Calculated properties

BaTa12S16 in #8 by r2SCAN → ΔE_f -1.23 eV atom⁻¹
Ge–AlGaAs (Al content 37.5%) heterointerface grown on Al0.375Ga0.625As(110) by HSE06 with spin–orbit coupling (remark: this method failed a lab check: barrier for electrons) → conduction-band edge of Al0.375Ga0.625As above that of Ge 0.260 eV
Ag2GeTe2Se in Cc by r2SCAN → net magnetization 0.00 μB per atom
SrCa2Te3 in #71, holes in the valence band by HSE06 with spin–orbit coupling → Seebeck coefficient S at T = 900 K and doping concentration 1e+18 cm⁻³ 596 μV/K, Seebeck coefficient S at T = 900 K and doping concentration 1e+19 cm⁻³ 399 μV/K, Seebeck coefficient S at T = 900 K and doping concentration 1e+20 cm⁻³ 209 μV/K, Seebeck coefficient S at T = 900 K and doping concentration 1e+21 cm⁻³ 73 μV/K
Sr5Ti2N6 in #2 by r2SCAN → hull distance 0.0 meV/atom, cohesive energy E_c 4.92 eV atom⁻¹, theoretical density 4.50 g cm⁻³
Hf6FePt2 in Amm2 by r2SCAN → mean Bader charge on hafnium atoms 1.13 e, mean Bader charge on iron atoms -2.09 e, mean Bader charge on platinum atoms -2.33 e
NiAuSn in #194 by r2SCAN → theoretical density 12.13 g cm⁻³, energy above the lowest-energy combination of other phases 343 meV/atom, cohesive energy E_c 3.59 eV atom⁻¹, D(E_F) 0.54 per eV per atom
Y2Fe3Si (10-10) in #194, 8.8 Å film by r2SCAN → near-Fermi-level density of states (DOS, window half-width ≈ 0.2 eV) 0.713 states/eV per atom, spin polarization ratio near the Fermi energy -50.53 %
La3Ru2B2N3 in #139 by r2SCAN → shear modulus 66.0 GPa, E-modulus 175 GPa, Poisson ratio 0.33, theoretical density 7.60 g cm⁻³, bulk modulus (K) 167 GPa, universal anisotropy index (5G_V/G_R + K_V/K_R − 6) 0.29
AgAuCd2Ga2Te6 in #1 by PBEsol (remark: doubtful: it relaxed to a cell whose proportions differ from the given one's by over 8%) → atomic volume 31.2 Å³ per atom
VAs (vanadium arsenide) in #194 by r2SCAN+rVV10 → theoretical density 6.47 g cm⁻³, energy above the lowest-energy combination of other phases -81 meV/atom, cohesive energy E_c 4.67 eV atom⁻¹, D(E_F) 0.31 per eV per atom; vs experimental value: VAs (Pnma): density 6.28 g/cm³
Sc4RuCu2Zn in #166 by MACE-MPA-0 (machine-learned potential) → ΔE_f -0.40 eV atom⁻¹
TiV5B8 in #115 by r2SCAN → shear modulus 258 GPa, E-modulus 595 GPa
GaH2(BH4) (gallaborane) in #15 by r2SCAN+rVV10 → hole mass 13° off [101] 1.1 m_e, hole mass 9° off [10−1] 1.8 m_e, hole effective mass along the b axis 1.9 m_e
Fe4Pt5 in I4/mmm by r2SCAN → electric field gradient (EFG) V_zz at iron nuclei 1.33 ×10²¹ V/m²
cotunnite-type thorium disulfide by optB86b-vdW → ΔE_f -2.13 eV atom⁻¹; vs experimental value: formation enthalpy -626.3 kJ/mol (298 K)